Simulation summary

| formula | symmetry | case | theory | remark | result | experimental value |
|---|---|---|---|---|---|---|
| D019 Co3W | P6_3/mmc | neutral Co-on-W antisite defect, supercell size: 24 atoms | PBE | - | density of states within about 0.4 eV of the Fermi level 0.912 states/eV per atom; spin polarisation near the Fermi level -17.04 %; net spin moment of the cell 12.37 μB; largest spin moment on one atom 1.966 μB | - |
| LaNi4Ga | P-6m2 | - | PBE | - | density of states within about 0.4 eV of the Fermi level 0.694 states/eV per atom | - |
| AlNaSi | P4/nmm | neutral Na-on-Al antisite defect, supercell size: 24 atoms | BLYP | - | density of states within about 0.4 eV of the Fermi level 0.247 states/eV per atom | - |
| body-centered cubic Ta | - | - | PBEsol | - | density of states within about 0.4 eV of the Fermi level 1.274 states/eV per atom; Drude plasma energy (mean over directions) 9.093 eV; resistivity times mean free path, ρλ (mean over directions) 4.132 10⁻¹⁶ Ω m² | plasma energy 6.2 eV |
| Al3CuPt | P-3m1 | Zn on the Al site (next to 6 Al, 1 Cu and 4 Pt), 1 out of 18 | optB86b-vdW | - | density of states within about 0.4 eV of the Fermi level 0.182 states/eV per atom | - |
| CdPbTi2 | Pmmm | In on the Cd site, 1 out of 8 | PBE | - | density of states within about 0.4 eV of the Fermi level 0.910 states/eV per atom | - |
| ScAu | R-3m | - | BLYP | - | density of states within about 0.4 eV of the Fermi level 0.861 states/eV per atom | - |
| CGa3Ni9 | P4/mmm | - | PBE | - | density of states within about 0.4 eV of the Fermi level 0.688 states/eV per atom | - |
| ReTi | Pm-3m | - | LDA | - | density of states within about 0.4 eV of the Fermi level 0.825 states/eV per atom | - |
| Re3S6Se2W | P3m1 | - | PBE+D3(BJ) | doubtful: the average over energy may be far from the value at the Fermi level itself, and can even change the other way | density of states within about 0.4 eV of the Fermi level 0.634 states/eV per atom | - |
| hexagonal FeTe | P63/mmc | (11-20) surface, 4.0 Å film | LDA | - | density of states within about 0.4 eV of the Fermi level 1.517 states/eV per atom; spin polarisation near the Fermi level -42.53 %; largest spin moment on one atom 1.254 μB | - |
| Co6Fe7Ni | P2/m | neutral Co-on-Fe antisite defect (site 3 of 4), supercell size: 28 atoms | PBE | - | density of states within about 0.4 eV of the Fermi level 0.817 states/eV per atom; spin polarisation near the Fermi level -61.59 %; net spin moment of the cell 60.43 μB; largest spin moment on one atom 2.825 μB | - |
| NNbTa | P3m1 | vanadium on the Ta site, 1 out of 9 | PBE | - | density of states within about 0.4 eV of the Fermi level 0.443 states/eV per atom | - |
| PtSiV | F-43m | neutral Si vacancy, supercell size: 24 atoms | r2SCAN | doubtful | density of states within about 0.4 eV of the Fermi level 0.619 states/eV per atom; spin polarisation near the Fermi level -25.14 %; net spin moment of the cell 0.349 μB; largest spin moment on one atom 1.811 μB | - |
| K | Im-3m | - | r²SCAN+D4 | - | density of states within about 0.4 eV of the Fermi level 0.706 states/eV per atom | - |
| C15 TaV2 | Fd-3m | Hf on the Ta site, 1 out of 8 | r2SCAN | doubtful | density of states within about 0.4 eV of the Fermi level 1.117 states/eV per atom | - |
| rock-salt NTi | Fm-3m | - | LDA | - | density of states within about 0.4 eV of the Fermi level 0.386 states/eV per atom | - |
| rock-salt CdO | - | - | LDA | doubtful | density of states within about 0.4 eV of the Fermi level 0.044 states/eV per atom | - |
| OsP2 | Immm | - | PBEsol | - | density of states within about 0.4 eV of the Fermi level 0.457 states/eV per atom; highest zone-centre vibration of the computed cell 389.2 cm⁻¹; Drude plasma energy (mean over directions) 7.211 eV; resistivity times mean free path, ρλ (mean over directions) 8.678 10⁻¹⁶ Ω m² | - |
| ordered BiSb0.5As1.5 | Cm | - | PBE | - | density of states within about 0.4 eV of the Fermi level 0.202 states/eV per atom; energy of mixing from SbAs and BiAs in the C2/m structure 1.388 meV/atom | - |
| LaIrP | I41md | Se substituting for P, 1 in 10 | PBEsol | - | density of states within about 0.4 eV of the Fermi level 0.585 states/eV per atom | - |
| rock-salt CNb | Fm-3m | - | PBE | - | density of states within about 0.4 eV of the Fermi level 0.372 states/eV per atom; Drude plasma energy (mean over directions) 7.439 eV; resistivity times mean free path, ρλ (mean over directions) 7.189 10⁻¹⁶ Ω m² | - |
| AuInTe2 | R3m | Si substituting for In, 25% Si | r2SCAN | - | density of states within about 0.4 eV of the Fermi level 0.260 states/eV per atom | - |
| theta-NTa | P-6m2 | Bi on the Ta site, 1 out of 18 | SCAN | - | density of states within about 0.4 eV of the Fermi level 0.084 states/eV per atom | - |
| erlichmanite (OsS2) | - | - | PBEsol | doubtful | density of states within about 0.4 eV of the Fermi level 0.057 states/eV per atom | - |
| C2SiTa | P6_3mc | N on the C site (next to 4 Ta), 1 out of 24 | PBEsol | - | density of states within about 0.4 eV of the Fermi level 0.282 states/eV per atom | - |
| antifluorite Mg2Pb | - | - | LAK | - | density of states within about 0.4 eV of the Fermi level 0.107 states/eV per atom | - |
| MnSb2Se4 | P-1 | neutral Sb self-interstitial, supercell size: 28 atoms | optB86b-vdW | not the ground state; doubtful: the cell, or its vacuum, may be too small for this result | density of states within about 0.4 eV of the Fermi level 0.177 states/eV per atom; spin polarisation near the Fermi level 52.07 % | - |
| Hf | Fm-3m | - | PW91 | - | density of states within about 0.4 eV of the Fermi level 1.397 states/eV per atom | - |
| rock-salt YSb | Fm-3m | - | LDA | - | density of states within about 0.4 eV of the Fermi level 0.165 states/eV per atom | - |
| D022 Al3Nb | I4/mmm | - | PBE | - | density of states within about 0.4 eV of the Fermi level 0.162 states/eV per atom | - |
| TaWC | P3m1 | O substituting for C, 1 in 9 | SCAN | - | density of states within about 0.4 eV of the Fermi level 0.379 states/eV per atom | - |